Calculated properties

Cs5AuO2(CO3) (space group No. 25)
functional: r2SCAN+rVV10
distance to the next valence band: 0.06 eV

NaLa2AgSe4 (space group No. 10)
functional: r2SCAN+rVV10
distance to the next valence band: 0.13 eV

Ba2Y(CO3)2F3 (space group No. 60)
functional: DFT (r2SCAN)
distance to the next valence band: 0.00 eV

Ca2BiVO6 (space group Cmc21)
functional: DFT (r2SCAN)
distance to the next valence band: 0.39 eV

TlLuGeS3 (space group P21/m)
functional: r2SCAN+rVV10
distance to the next valence band: 0.64 eV

K2P (space group No. 166)
functional: r2SCAN+rVV10
distance to the next valence band: 0.00 eV

RbBeBr3 (space group No. 12)
functional: r2SCAN+rVV10
distance to the next valence band: 0.00 eV

LiBaTmTe3 (space group No. 63)
functional: r2SCAN+rVV10
distance to the next valence band: 0.00 eV

RbNpO4 (space group No. 14)
functional: DFT (r2SCAN)
distance to the next valence band: 0.00 eV

RbLuBeF6 (space group P21/m)
functional: DFT (r2SCAN)
distance to the next valence band: 0.00 eV

SrYAgSe3 (space group No. 63)
functional: r2SCAN+rVV10
distance to the next valence band: 0.00 eV

C12H18N4O6U (space group No. 2)
functional: r2SCAN+rVV10
distance to the next valence band: 0.06 eV

NaLi2VS4 (space group I-42m)
functional: DFT (r2SCAN)
distance to the next valence band: 0.20 eV

lead bismuth oxybromide (space group No. 63)
functional: DFT (r2SCAN)
distance to the next valence band: 0.00 eV

Cs2CuBrCl6 (space group No. 139)
functional: r2SCAN+rVV10
distance to the next valence band: 0.00 eV

zinc-blende boron phosphide
functional: DFT (r2SCAN)
distance to the next valence band: 0.00 eV

TiTaSbO6 (space group No. 2)
functional: DFT (r2SCAN)
distance to the next valence band: 0.30 eV

Nb3TeBr4Cl3 (space group No. 156)
functional: r2SCAN+rVV10
distance to the next valence band: 0.00 eV

AcAuSbH (space group P3m1)
functional: DFT (r2SCAN)
distance to the next valence band: 0.00 eV

C7H8N2S (space group No. 14)
functional: r2SCAN+rVV10
distance to the next valence band: 0.00 eV

C5H7CdCl2NO2 (space group No. 19)
functional: r2SCAN+rVV10
distance to the next valence band: 0.00 eV

KPbBrF2 (space group No. 63)
functional: DFT (r2SCAN)
distance to the next valence band: 0.00 eV

ErCrO4(OH) (space group P21/c)
functional: DFT (r2SCAN)
distance to the next valence band: 0.00 eV

Ca6Br5Cl7 (space group No. 38)
functional: r2SCAN+rVV10
distance to the next valence band: 0.02 eV